DFT results

formula & space group & method & remark & E − E(P3m1) [meV per atom] \\
\hline
trigonal MgZn$_2$O$_3$ (magnesium zinc oxide) & P$\bar{3}$m1 & DFT-LDA & doubtful: it includes the strain energy of another functional's geometry & 31.50 \\